## hafnium zirconium carbide HfZr2C3 [I4/mmm]
LDA results
energy of formation: -0.98 eV/atom